First-principles data

r2SCAN predicts that La4Rh3Cu (Pmm2, No. 25) has a bulk modulus of 70 GPa.